First-principles data

compound & symmetry & theory & result \\
\hline
Sc4Ni3C5 & C2/m & r2SCAN meta-GGA & interband part of Im ε(ω) at a photon energy of 0.5 eV 50; interband part of Im ε(ω) at a photon energy of 0.75 eV 39; interband part of Im ε(ω) at a photon energy of 1 eV 30; interband part of Im ε(ω) at a photon energy of 1.25 eV 21; interband part of Im ε(ω) at a photon energy of 1.5 eV 17; interband part of Im ε(ω) at a photon energy of 2 eV 11 \\
TmNiC2 & Amm2 & r2SCAN meta-GGA & interband part of Im ε(ω) at a photon energy of 3 eV 8.0; interband part of Im ε(ω) at a photon energy of 5 eV 5.6 \\
Pd₃Pr₂Ge₅ & Ibam & r2SCAN meta-GGA & interband part of Im ε(ω) at a photon energy of 0.5 eV 89; interband part of Im ε(ω) at a photon energy of 0.75 eV 57; interband part of Im ε(ω) at a photon energy of 1 eV 35; interband part of Im ε(ω) at a photon energy of 1.25 eV 27; interband part of Im ε(ω) at a photon energy of 1.5 eV 23; interband part of Im ε(ω) at a photon energy of 2 eV 19 \\
Ga₃Pt₂Ti₃ & P6̄2m & r2SCAN meta-GGA & interband part of Im ε(ω) at a photon energy of 0.5 eV 56; interband part of Im ε(ω) at a photon energy of 0.75 eV 56; interband part of Im ε(ω) at a photon energy of 1 eV 69; interband part of Im ε(ω) at a photon energy of 1.25 eV 40; interband part of Im ε(ω) at a photon energy of 1.5 eV 32; interband part of Im ε(ω) at a photon energy of 2 eV 23 \\